At the r²SCAN level, La3 Rh1 in Pnma, no. 62 shows an elastic stiffness constant C44 of 9.7 GPa, an elastic stiffness constant C55 of 14.9 GPa and an elastic stiffness constant C66 of 15.5 GPa.

At the r2SCAN+U+rVV10 level, ThTaMoO6 in P21/c shows a bulk modulus of 193 GPa.

At the r2SCAN+rVV10 level, a-TiO2-Y2O3 (molar ratio 93.6:6.4) (remark: a learned potential made the glass) shows a k_min(300 K) in the Cahill-Pohl model of 1.2 W m-1 K-1, a high-temperature limit of the Cahill-Pohl minimum thermal conductivity of 1.5 W m-1 K-1, a vL of 6.70 km/s and a transverse sound velocity of 3.51 km/s.

According to r2SCAN+rVV10, C4H6O7Sr in P21, no. 4 has an elastic stiffness constant C11 of 67.5 GPa, an elastic stiffness constant C12 of 14.7 GPa, an elastic stiffness constant C13 of 19.5 GPa, an elastic stiffness constant C22 of 63.7 GPa, an elastic stiffness constant C23 of 1.2 GPa and an elastic stiffness constant C33 of 57.2 GPa.